## orthorhombic FeVOF6 (Cmc21)
r2SCAN+rVV10 results
density: 3.20 g/cm³
cohesive energy: 4.74 eV/atom

## orthorhombic CsLiAu2Te2 (Cccm)
r2SCAN results
density: 6.69 g/cm³
energy above competing phases: 12 meV/atom
cohesive energy: 3.00 eV/atom

## C15 CaAl2
PBEsol results
density: 2.49 g/cm³
states at Fermi level: 0.45 per eV per atom
experiment: density = 2.405 g/cm³ (X-ray density)

## SmCu5Sn (Pnma)
r2SCAN results
density: 9.01 g/cm³
energy above competing phases: 24 meV/atom
states at Fermi level: 0.23 per eV per atom

## orthorhombic Nb(BF4)F4 (Fmm2)
r2SCAN results
density: 2.93 g/cm³
energy above competing phases: 35 meV/atom
cohesive energy: 5.13 eV/atom

## tetragonal zinc dichloride (ZnCl2) (I-42d)
r2SCAN+rVV10 results
density: 3.14 g/cm³
cohesive energy: 2.86 eV/atom
experiment: density = 2.91 g/cm³ (α); ZnCl2 (phase not stated): cohesive energy = 789.14 kJ/mol, or 2.7263 eV per atom (atomisation enthalpy at 298 K)

## wurtzite magnesium selenide (P63mc)
r2SCAN+rVV10 results
density: 3.30 g/cm³
energy above competing phases: 14 meV/atom
cohesive energy: 3.71 eV/atom
experiment: MgSe (phase not stated): cohesive energy = 662 kJ/mol (heats of formation); MgSe (rock salt, Fm-3m): density = 4.21 g/cm³

## tetragonal Ac2PbSb4 (P-4m2)
r2SCAN+rVV10 results
density: 7.81 g/cm³
cohesive energy: 3.96 eV/atom
states at Fermi level: 0.397 per eV per atom

## chalcopyrite AGS
PBEsol results
density: 4.796 g/cm³
mean distance to the nearest neighbour: 2.340 Å
lattice constant a: 5.650 Å
lattice constant c: 10.49 Å
mean distance from the S site to its 4 nearest neighbours: 2.394 Å
experiment: density = 4.7 g/cm³, a = 5.755 Å

## FeMoO4Br (Imm2)
r2SCAN+U results
density: 3.75 g/cm³
energy above competing phases: 10 meV/atom

## trigonal ScRh3Ir2 (P-3m1)
r2SCAN results
density: 14.05 g/cm³
cohesive energy: 6.23 eV/atom
states at Fermi level: 0.794 per eV per atom

## tetragonal Nd3Ta2N6 (I4/mmm)
PBE results
density: 8.94 g/cm³
energy above competing phases: -114 meV/atom
states at Fermi level: 0.15 per eV per atom

## hexagonal ZrTlB (P-6m2)
r2SCAN results
density: 9.71 g/cm³
cohesive energy: 5.19 eV/atom
states at Fermi level: 0.40 per eV per atom

## Ta2Mo3B4 (Pmmn), no spin
PBE results
density: 11.18 g/cm³
cohesive energy: 7.28 eV/atom
states at Fermi level: 0.42 per eV per atom

## trigonal FeW2ReCl12 (P-31m)
r2SCAN+U+rVV10 results
density: 4.38 g/cm³
energy above competing phases: 49 meV/atom

## tetragonal Mg2ZnN2 (I4/mmm)
r2SCAN results
density: 2.97 g/cm³
cohesive energy: 3.57 eV/atom

## cubic MnNi4In (F-43m)
r2SCAN results
density: 8.80 g/cm³
energy above competing phases: 77 meV/atom
cohesive energy: 4.17 eV/atom
states at Fermi level: 0.60 per eV per atom

## triclinic niobium oxydiiodide (NbOI2) (P-1)
r2SCAN+rVV10 results
density: 5.55 g/cm³
energy above competing phases: -33 meV/atom
cohesive energy: 4.60 eV/atom

## tetragonal LiMoCrAl5 (P4/mmm)
PBEsol results
density: 4.29 g/cm³
states at Fermi level: 0.18 per eV per atom

## triclinic LiZnSbO3 (P-1)
r2SCAN+U results
density: 4.46 g/cm³
energy above competing phases: 6 meV/atom

## tetragonal Rb2PtF4 (I4/mmm)
PBE results
density: 4.60 g/cm³
energy above competing phases: 51 meV/atom
cohesive energy: 3.77 eV/atom

## half-Heusler TiIrSn, non-spin-polarized
r2SCAN results
density: 10.16 g/cm³
cohesive energy: 5.68 eV/atom
states at Fermi level: 1.66 per eV per atom

## cubic Cu2CdO4 (Fd-3m)
r2SCAN+rVV10 results
density: 6.47 g/cm³
energy above competing phases: 97 meV/atom
cohesive energy: 3.82 eV/atom

## rhombohedral Gd2Si2Te (R-3m)
r2SCAN results
density: 6.99 g/cm³
energy above competing phases: -31 meV/atom
cohesive energy: 5.00 eV/atom
states at Fermi level: 0.33 per eV per atom